DFT results

| Formula | Space group | Case | Functional | Result | measured |
|---|---|---|---|---|---|
| Ti2VNi | P4/mmm | - | r2SCAN meta-GGA | energy above the hull (EAH) 13 meV/atom; cohesive energy E_c 4.88 eV per atom; density of states at the Fermi level 1.02 per eV per atom; γ_band 9.60 mJ/(mol K²); ρ_calc 5.93 g/cm³ | - |
| VMoPtNi | Pmmm | - | PBEsol+DMFT | γ_el 11.028 mJ/(mol K²) | - |
| Y2WCrSi2C | Cm | - | r2SCAN meta-GGA | energy above the hull (EAH) 25 meV/atom; cohesive energy E_c 5.81 eV per atom; density of states at the Fermi level 0.27 per eV per atom; γ_band 4.48 mJ/(mol K²); ρ_calc 6.79 g/cm³; energy of formation including the spin-orbit interaction -0.571 eV per atom | - |
| Sc6ZnBi2 | P-62m | - | r2SCAN meta-GGA | energy above the hull (EAH) 13 meV/atom; cohesive energy E_c 3.88 eV per atom; density of states at the Fermi level 0.49 per eV per atom; γ_band 10.35 mJ/(mol K²); ρ_calc 5.84 g/cm³; energy of formation including the spin-orbit interaction -0.506 eV per atom | - |
| Mn2Pt9Bi | P4/mmm | - | r2SCAN meta-GGA | energy above the hull (EAH) 46 meV/atom; cohesive energy E_c 5.34 eV per atom; density of states at the Fermi level 0.64 per eV per atom; γ_band 18.0 mJ/(mol K²); ρ_calc 18.09 g/cm³; energy of formation including the spin-orbit interaction -0.297 eV per atom | - |
| ZrTiSi2Se2 | P4mm | - | PBEsol+DMFT | γ_el 0.978 mJ/(mol K²) | - |
| Ag3CuF8 | R-3m | - | r2SCAN meta-GGA | isochoric heat capacity C_V at T = 50 K 64 J/(mol K); isochoric heat capacity C_V at T = 100 K 146 J/(mol K); isochoric heat capacity C_V at T = 200 K 234 J/(mol K); isochoric heat capacity C_V at T = 298 K 265 J/(mol K); isochoric heat capacity C_V at T = 600 K 290 J/(mol K); isochoric heat capacity C_V at T = 1000 K 296 J/(mol K) | - |
| RhAuIn4 | P4/mmm | - | PBEsol+DMFT | γ_el 6.726 mJ/(mol K²) | - |
| TiAuIn2 | P4/mmm | -3.6% uniaxial strain along [001] | PBEsol+DMFT | γ_el 6.020 mJ/(mol K²) | - |
| Rb3Ru2O8 | R-3m | - | r2SCAN meta-GGA | energy above the hull (EAH) 0.0 meV/atom; cohesive energy E_c 4.28 eV per atom; density of states at the Fermi level 0.74 per eV per atom; γ_band 22.8 mJ/(mol K²); ρ_calc 4.06 g/cm³ | - |
| La2Ag3Zn | Pmm2 | - | r2SCAN meta-GGA | energy above the hull (EAH) 2 meV/atom; cohesive energy E_c 3.31 eV per atom; density of states at the Fermi level 0.67 per eV per atom; γ_band 9.48 mJ/(mol K²); ρ_calc 7.62 g/cm³ | - |
| Y5GaS4 | I4/m | element: Y | r2SCAN, harmonic, at constant volume | harmonic heat capacity at 298 K by r2SCAN 232 J/(mol K) | - |
| CaCuP | P63/mmc | - | r2SCAN meta-GGA | lattice vibrational entropy at 50 K 5.4 J/(mol K); lattice vibrational entropy at 100 K 24.9 J/(mol K); lattice vibrational entropy at 200 K 62.1 J/(mol K); lattice vibrational entropy at 298 K 88.5 J/(mol K); lattice vibrational entropy at 600 K 138.6 J/(mol K); lattice vibrational entropy at 1000 K 176.4 J/(mol K) | - |
| Mn2TiS4 | Imma | - | r2SCAN meta-GGA | energy above the hull (EAH) 37 meV/atom; cohesive energy E_c 4.52 eV per atom; density of states at the Fermi level 0.19 per eV per atom; γ_band 3.15 mJ/(mol K²); ρ_calc 3.50 g/cm³ | - |
| CrGeS3 | P21/m | - | r2SCAN+rVV10 | isochoric heat capacity C_V at T = 50 K 20.5 J/(mol K); isochoric heat capacity C_V at T = 100 K 57.5 J/(mol K); isochoric heat capacity C_V at T = 200 K 98.0 J/(mol K); isochoric heat capacity C_V at T = 298 K 111.5 J/(mol K); isochoric heat capacity C_V at T = 600 K 121.0 J/(mol K); isochoric heat capacity C_V at T = 1000 K 123.5 J/(mol K) | - |
| Rh4Pt4Sn | I4/mmm | - | r2SCAN meta-GGA | energy above the hull (EAH) 38 meV/atom; cohesive energy E_c 5.46 eV per atom; density of states at the Fermi level 1.03 per eV per atom; γ_band 21.87 mJ/(mol K²); ρ_calc 16.13 g/cm³; energy of formation including the spin-orbit interaction -0.142 eV per atom | - |
| Al2Sn4O10(O2) | P-1 | - | r2SCAN+rVV10, harmonic, at constant volume | harmonic heat capacity at 298 K by r2SCAN 320 J/(mol K) | - |
| Pt7Ni4 | P-1 | (100) surface, 4.5 Å film | PBEsol+DMFT | γ_el 97.41 mJ/(mol K²) | - |
| TaIrZn2 | Pmmn | - | r2SCAN meta-GGA | energy above the hull (EAH) 54 meV/atom; cohesive energy E_c 4.85 eV per atom; density of states at the Fermi level 0.32 per eV per atom; γ_band 2.96 mJ/(mol K²); ρ_calc 13.7 g/cm³; energy of formation including the spin-orbit interaction -0.349 eV per atom | - |
| Mo3Cr3Si2 | R32 | - | r2SCAN meta-GGA | energy above the hull (EAH) 74 meV/atom; cohesive energy E_c 4.78 eV per atom; density of states at the Fermi level 0.53 per eV per atom; γ_band 10.08 mJ/(mol K²); ρ_calc 7.94 g/cm³ | - |
| HfCr2N | Cmmm | - | PBEsol+DMFT | γ_el 15.576 mJ/(mol K²) | - |
| C40 TaSi2 | P6_222 | - | r2SCAN with the coupling to phonons | linear specific heat coefficient at the r2SCAN level 2.92 mJ/(mol K²) | Sommerfeld coefficient = 3.21 mJ/(mol K²) (low-temperature specific heat) |
| LaRhAg2 | I4/mmm | - | r2SCAN meta-GGA | energy above the hull (EAH) 38 meV/atom; cohesive energy E_c 4.16 eV per atom; density of states at the Fermi level 0.21 per eV per atom; γ_band 1.96 mJ/(mol K²); ρ_calc 9.54 g/cm³ | - |
| Zn2GeSiN4 | P21 | - | r2SCAN meta-GGA | isochoric heat capacity C_V at T = 50 K 14.4 J/(mol K); isochoric heat capacity C_V at T = 100 K 48.0 J/(mol K); isochoric heat capacity C_V at T = 200 K 98.4 J/(mol K); isochoric heat capacity C_V at T = 298 K 133.6 J/(mol K); isochoric heat capacity C_V at T = 600 K 176.8 J/(mol K); isochoric heat capacity C_V at T = 1000 K 190.4 J/(mol K) | - |